compound & space group & system & functional & volume [Å³/atom] \\
\hline
Rh5Al3 & Cmmm & -1% biaxial strain in the (010) plane & DFT-r2SCAN & 13.4 \\
CaRbH$_2$F & P4/mmm, No. 123 & - & DFT-HSE06 & 18.3 \\
Cu$_3$Ni & Cmmm, No. 65 & - & rSCAN & 11.2 \\
Ru$_2$YP$_2$ & P4/nmm, No. 129 & - & DFT-r2SCAN & 15.8 \\
TcKBrCl$_6$ & C2, No. 5 & - & r²SCAN+rVV10 & 30.0 \\
InPt$_2$Zn & Cmcm, No. 63 & - & DFT-PBEsol & 15.7 \\
Fr$_3$P (francium phosphide) & P6$_3$/mmc, No. 194 & - & r²SCAN+rVV10 & 48.0 \\
Ti$_{0.75}$Mn$_{0.25}$B$_2$ & P6/mmm, No. 191 & random alloy & DFT-r2SCAN & 8.4 \\